Density: calculated and measured

HoB12 (Fm-3m). Calculations give 4.69 g/cm³ with r²SCAN and 4.767 g/cm³ with PBEsol. Measurements give 4.655 g/cm³ (UB12 type, powder, X-ray density).

alpha-P4S5. Calculations give 2.208 g/cm³ with r2SCAN+D3(BJ), 2.01 g/cm³ with r²SCAN and 2.13 g/cm³ with r2SCAN+D4. Measurements give 2.17 g/cm³ (α, 298 K, monoclinic) and 2.15 g/cm³ (single crystal, from X-ray data, X-ray Weissenberg).

alpha-CsHF2 (I4/mcm). Calculations give 4.04 g/cm³ with r2SCAN+rVV10, 3.975 g/cm³ with PBEsol and 3.91 g/cm³ with r²SCAN. Measurements give 3.86 g/cm³.

LiSrAlF6 (LiSAF). Calculations give 3.43 g/cm³ with r²SCAN, 3.38 g/cm³ with HSE06 and 3.28 g/cm³ with PBE. In the lab it is 3.45 g/cm³ (trigonal, 300 K).

UO3 (P-1). Calculations give 8.51 g/cm³ with r2SCAN+rVV10. In the lab it is 8.73 g/cm³ (ε, triclinic).

orthorhombic U. Calculations give 20.17 g/cm³ with r²SCAN. In the lab it is 19.05 g/cm³.

Y3CuSiS7 (P63). Calculations give 4.04 g/cm³ with HSE06, 4.01 g/cm³ with r²SCAN and 4.02 g/cm³ with r2SCANh. Experiment gives 4.069 g/cm³ (hexagonal, X-ray density).

HoAl (Pbcm). Calculations give 6.97 g/cm³ with r²SCAN and 6.88 g/cm³ with PBE. Measurements give 6.892 g/cm³ (X-ray density).

BaFe2O4 (Cmc21). Calculations give 4.83 g/cm³ with r²SCAN, 4.76 g/cm³ with HSE06 and 4.77 g/cm³ with r2SCAN+U. Experiment gives 4.806 g/cm³ (orthorhombic, X-ray density, XRD Rietveld refinement).

B5H11 (P21/c). Calculations give 0.79 g/cm³ with r2SCAN+rVV10. Measurements give 0.745 g/cm³ (monoclinic, solid, below its melting point).

Li3Sb (Fm-3m). Calculations give 3.461 g/cm³ with PBEsol, 3.38 g/cm³ with r²SCAN and 3.369 g/cm³ with PBE. Measurements give 3.34 g/cm³ (β, BiF3 type, X-ray density) and 3.29 g/cm³ (β).

cubic Laves phase PuNi2. Calculations give 13.24 g/cm³ with PBE and 13.46 g/cm³ with r²SCAN. In the lab it is 13.1 g/cm³ (Cu2Mg type, X-ray).

hexagonal close-packed Lu. Calculations give 10.56 g/cm³ with PBEsol, 9.97 g/cm³ with r²SCAN and 9.963 g/cm³ with PBE. In the lab it is 9.841 g/cm³ (293 K, given as specific gravity).

kyanite (Al2SiO5). Calculations give 3.67 g/cm³ with r²SCAN, 3.67 g/cm³ with HSE06 and 3.636 g/cm³ with PBEsol. Measurements give 3.6 g/cm³ (kyanite, from specific gravity), 3.59 g/cm³ (kyanite, given as specific gravity) and 3.68 g/cm³ (kyanite, mean specific gravity of gem material).

P3N3F6 (Pnma). Calculations give 2.3 g/cm³ with r²SCAN and 2.49 g/cm³ with r2SCAN+rVV10. In the lab it is 2.26 g/cm³ (orthorhombic, X-ray diffraction) and 2.237 g/cm³ (orthorhombic, 293 K).

Mg(IO3)2·4H2O (P21/c). Calculations give 3.39 g/cm³ with r2SCAN+rVV10. In the lab it is 3.283 g/cm³ and 3.3 g/cm³ (286.65 K).